Q: What does DFT-PBEsol give for SnCd$_4$Zr$_5$B$_8$ (R3m)?
A: The conventional cell volume (hexagonal axes, 54 atoms) is 752.2 Å³.

Q: What does DFT-PBEsol give for InPS$_3$ (Immm)?
A: The conventional cell volume (Z = 4) is 449.8 Å³ and the volume per atom is 22.49 Å³.

Task: estimate the DFT (LDA) result for Al$_2$InAs$_3$ (Imm2).
Answer: conventional cell volume 286.8 Å³ and number of atoms in the cell 12

Q: What does hybrid DFT (HSE06) give for Zn$_2$HgS$_3$ (R3m)?
A: The conventional cell volume (hexagonal axes, 18 atoms) is 393.4 Å³ and the volume per atom is 21.86 Å³.

Q: What does MACE-MPA-0 (machine-learned potential) give for TaTiGe2Si2 (C2/m)?
A: The conventional cell volume is 184.6 Å³ and the number of formula units Z is 2.

Q: What does DFT (r2SCAN) give for Ba2CaOsO6 (Fm-3m)?
A: The conventional cell volume is 585.2 Å³, the number of atoms in the cell is 40 and the volume per atom is 14.63 Å³.

Task: estimate the PET-MAD-S 1.6 (machine-learned potential) result for LiMgRbTe$_2$ (I$\bar{4}$m2).
Answer: conventional cell volume 320.9 Å³ and number of atoms in the cell 10

Task: estimate the revPBE result for PbCdSe2 (R-3m).
Answer: conventional cell volume (hexagonal axes, 12 atoms) 332.6 Å³ and volume per atom 27.71 Å³

Q: What does LDA+U give for AuNa$_2$RbO$_2$ (Pnnm)?
A: The conventional cell volume (12 atoms) is 211.8 Å³.

Q: What does MACE-MPA-0 (machine-learned potential) give for EuBaO$_2$ (P4/mmm)?
A: The conventional cell volume is 78.17 Å³ and the number of formula units Z is 1.

Q: What does DFT (r2SCAN) give for Hf2ZnN (R-3m)?
A: The conventional cell volume (hexagonal axes) is 184.6 Å³ and the number of formula units Z is 3.

Task: estimate the GFN1-xTB (tight binding) result for Al$_3$InAs$_4$ (P3m1).
Answer: conventional cell volume (8 atoms) 181.7 Å³

Q: What does EAM (force field) give for NiAl (R$\bar{3}$m) (remark: doubtful: it relaxed to a cell whose proportions differ from the given one's by over 8%)?
A: The conventional cell volume (hexagonal axes, Z = 3) is 82.88 Å³ and the volume per atom is 13.81 Å³.

Task: estimate the DFT-PBE result for Al$_4$Co$_3$ (C2/m).
Answer: conventional cell volume (14 atoms) 197.4 Å³

Task: estimate the r²SCAN+rVV10 result for NbMnSe$_4$ (P2/m).
Answer: conventional cell volume (6 atoms) 134.1 Å³

Task: estimate the r²SCAN+D3(BJ) result for VWZr$_2$S$_8$ (Pmm2).
Answer: conventional cell volume (Z = 1) 239.3 Å³